DFT results

MnGa$_2$I$_8$ (space group C2/m); r2SCAN+U+rVV10; formation energy relative to the convex hull 6 meV atom⁻¹; D$_{calc}$ 4.68 g/cm^3; ΔH$_f$ (incl. SOC) -0.607 eV atom⁻¹
KGeON (space group Pca2$_1$), at 600 kelvin; r²SCAN; median v$_g$ of heat-carrying phonons along the κ$_{max}$ direction 2.7 km s⁻¹; τ$_{median}$ of heat carriers along the axis of largest κ 3.6 ps
TbPdGa (space group Pnma); r²SCAN; ⟨q$_{Bader}$⟩(Tb) 1.56 e; ⟨q$_{Bader}$⟩(Pd) -1.31 e; ⟨q$_{Bader}$⟩(Ga) -0.25 e
Nb$_2$NiTe$_6$ (space group C2/m); r2SCAN+rVV10; g(E$_F$) 0.27 per eV per atom